Q: What does r²SCAN give for HgZn3S2Te2 (No. 160)?
A: The lowest optical phonon at the zone centre (negative if imaginary) is 18.96 cm⁻¹.

Q: What does HSE give for Ba2PtSe (No. 166)?
A: The theoretical least direct gap is 2.12 eV, the theoretical band gap with spin-orbit coupling is 1.90 eV and the theoretical least direct gap with spin-orbit coupling is 1.97 eV.

Q: What does r²SCAN give for Sc2Pt4GaSn (Amm2)?
A: The field gradient Vzz (Ga) is 3.71 ×10²¹ V/m², the field gradient's asymmetry (Ga) is 0.75, the quadrupole coupling size (Ga) is 15.3 MHz, the highest NQR line (Ga) is 8.35 MHz, the field gradient Vzz (Sn) is 15.7 ×10²¹ V/m² and the field gradient's asymmetry (Sn) is 0.20.

Q: What does HSE give for Sc3Sb2S (Immm)?
A: The theoretical band gap is 0.0 eV.